Calculated properties

At the r²SCAN+rVV10 level, Cs1 Gd2 Rb1 Te4 (space group P6̄m2, no. 187) shows a mean atomic volume of 38.4 Å³/atom. According to HSE06, on the structure from r²SCAN+U, Fe1 Ge2 Mg1 O6 (space group C2/c, no. 15) has an ε∞ of 3.31. According to r²SCAN+rVV10, Pb(100) grown on Ag₂BaGeS₄(001) has a minimum atom–atom distance between film and substrate of 3.01 Å and an interface dipole Δ of -0.401 eV. According to r²SCAN, Ca1 N1 Sn1 Y2 (space group P4/mmm, no. 123) has a 2p-projected electron count per N site in the occupied bands of 4.3 and a nitrogen 2p band centre (filled states only, Fermi level at zero) of -3.88 eV. At the r²SCAN+rVV10 level, Cl8 In1 Li1 Pu2 (space group P2/m, no. 10) shows a formation energy per atom of -2.10 eV per atom. According to r²SCAN, Ge1 Pd5 (space group Cmmm, no. 65) has a DOS at EF of 0.53 per eV per atom. According to r²SCAN+rVV10, SeF (space group P1) has a mean atomic volume of 21.2 Å³/atom. According to r²SCAN with HSE06 band edges, an Al_Y center in Al3 N4 Y1 (space group Cm, no. 8) (in the growth environment that most promotes this defect) (remark: Its formation energy is below zero at every Fermi level, so either the crystal takes up this defect in bulk, or a competing phase that would limit it isn't listed) has a defect formation energy at mid-gap of -2.12 eV. At the r²SCAN level, Y3Ga2Sn2 (space group Immm) shows an Y-4d N(EF) per eV per Y atom of 0.98, a Ga-4s N(EF) per eV per Ga atom of 0.026, a Ga-4p N(EF) per eV per Ga atom of 0.23, a Sn-5s N(EF) per eV per Sn atom of 0.011 and a Sn-5p N(EF) per eV per Sn atom of 0.16. At the r²SCAN level, Al1 Fe7 (space group I4/mmm, no. 139) shows a ρ_calc of 7.31 g/cm^3, a formation energy ΔEcp relative to the most competing phases of 5 meV/atom, an E_coh per atom of 4.63 eV per atom and a N(EF) of 0.45 per eV per atom. According to r²SCAN, Bi2 La1 O4 Te1 (space group P4/mmm, no. 123) has a plasma frequency ωp of 2.96 eV, an rms band velocity at the Fermi level of 7.05 ×10⁵ m/s, a product of electrical resistivity ρ and carrier mean free path λ of 40.0 ×10⁻¹⁶ Ω m², an ωp,min of 0.20 eV, a largest principal value of ωp of 3.62 eV and an electrical resistivity times electron mean free path (ρ·λ) for transport along the best axis of 26.7 ×10⁻¹⁶ Ω m². At the r²SCAN+SOC level, Ba4 Se1 Te3 (space group Cmmm, no. 65) shows an intrinsic electrical conductivity in the a direction divided by the relaxation time at 900 K of 0.00018 ×10¹⁸ per Ω m s, an intrinsic σ/τ along b at 900 K of 0.00017 ×10¹⁸ per Ω m s and an intrinsic σ/τ along c at 900 K of 0.00019 ×10¹⁸ per Ω m s. According to HSE, Cs1 H5 O6 P2 (space group C2/c, no. 15) has a computed bandgap energy of 8.21 eV. At the PBEsol+SOC level, Pb1 Pt5 Si1 (space group P4/mmm, no. 123) shows a plasma energy ħω_p of 2.3 eV, a Fermi-surface rms of the electron group velocity of 0.43 ×10⁶ m/s, a logarithmic average phonon frequency ω_log of 9.9 meV, a ħω̄_2 of 14 meV, an Eliashberg function moment 2∫ω α²F(ω) dω of 33 meV² and a median phonon energy weighted by α²F(ω)/ω of 10 meV. At the HSE level, a (001)-oriented surface of Ca1 P1 Zn1 (space group C2/m, no. 12) (12.5 Å slab) shows a computed Eg^dir of 1.560 eV. According to r²SCAN, Y2Sc3Pt2 (space group C2/m) has a magnetization of 0.14 T and a spin polarization at EF of 33 %. At the r²SCAN level, Ca3 Ni1 Pd6 Pt2 (space group R3̄m, no. 166) shows a mean atomic volume of 17.9 Å³/atom. According to GGA-PBEsol, N4 Ti1 V1 W2 (space group Pmm2, no. 25) has a compression modulus of 360 GPa. According to r²SCAN, Ag2 Au8 Sc1 (space group C2/m, no. 12) has a compression modulus of 137 GPa. According to r²SCAN+rVV10, Ru₇B₃(112̄0) grown on BeO(112̄0) (remark: this method failed a lab check: work of separation) has an interface separation energy of 1.26 J/m². According to r²SCAN+rVV10 with HSE06 band edges, F on Te's site in Ga2Te5 (space group I4/m) (site 8h at 0.19 0.33 0, in the growth that favours it most) (remark: further charges may be stable) has a formation energy (charge +1, Fermi level at VBM) of 0.77 eV and a formation energy (charge -1, Fermi level at VBM) of 2.79 eV. According to HSE06+D3, O56 P1 Se7 Te16 (space group Cm, no. 8) has a ρ_calc of 4.92 g/cm^3 and a formation energy ΔEcp relative to the most competing phases of 46 meV/atom. According to r²SCAN+rVV10, Fe1 Se6 Ta2 (space group C2/m, no. 12) has a plasma frequency ωp of 1.49 eV, an rms band velocity at the Fermi level of 3.24 ×10⁵ m/s, a product of electrical resistivity ρ and carrier mean free path λ of 83.3 ×10⁻¹⁶ Ω m², an ωp,min of 0.26 eV, a largest principal value of ωp of 2.47 eV and an electrical resistivity times electron mean free path (ρ·λ) for transport along the best axis of 33.2 ×10⁻¹⁶ Ω m². According to r²SCAN+rVV10 with HSE06 band edges, a Se_P center in As1 P5 (space group Cm, no. 8) (Wyck. 2a, frac. coords. 0.26 0 0.14) has a (+1/0) CTL above the VBM of 0.19 eV, a (+1/0) CTL below the CBM of 0.58 eV, a (0/-1) CTL above the VBM of 0.50 eV and a (0/-1) CTL below the CBM of 0.27 eV. At the r²SCAN with HSE06 band edges level, a Mg_In center in hexagonal InGaO₃ shows a free-to-bound emission linewidth at 300 K (electron capture in charge state 0) of 0.62 eV. According to r²SCAN, Ag1 Sc2 Sn4 (space group I4/mmm, no. 139) has a Fermi-level DOS including spin-orbit effects of 0.44 per eV per atom. According to r²SCAN, Cu1 P5 Zr4 (space group P2/m, no. 10) has a ρ_calc of 5.25 g/cm^3, a formation energy ΔEcp relative to the most competing phases of 67 meV/atom, an E_coh per atom of 5.58 eV per atom and a N(EF) of 0.29 per eV per atom. According to TM, La3Fe2O3P2 (space group I4/mmm) has an electronic density of states near the Fermi level (within about 0.2 eV) of 0.369 states/eV per atom. At the r²SCAN level, Co1 Pt1 Rh14 (space group Amm2, no. 38) shows an unsigned on-site spin magnetic moment (Co, w/ SOC) of 2.26 μ_B. At the r²SCAN+rVV10 level, trigonal GeO₂(101̄0) grown on Zr₃GeO₈(101) shows an interface separation energy of 2.74 J/m², a minimum atom–atom distance between film and substrate of 1.75 Å and an interface dipole Δ of 2.58 eV. According to r²SCAN+U, MgMnF4 (space group C2/c) has a stiffness coefficient c46 of -4.3 GPa. At the HSE level, Ag3 Bi2 Cs2 Rb1 (space group R3̄m, no. 166) shows a computed bandgap energy of 1.53 eV.